Computed values

With r2SCAN+rVV10, we obtain for PuS₂I₂ (#12) a distance to the convex hull of 0.0 meV atom⁻¹, a cohesive energy (E_coh) of 3.68 eV per atom, a calculated density of 5.45 g/cc and a formation enthalpy with spin-orbit coupling of -1.133 eV per atom.
Calculations on C10H24Cu2N4O8 (P-1) (at 4 GPa) with rVV10 (remark: not the ground state; doubtful: two programs disagree under rVV10) yield a hole effective mass (harmonic mean over directions) of 3.062 m0 and a maximum local spin moment of 0.000 Bohr magnetons.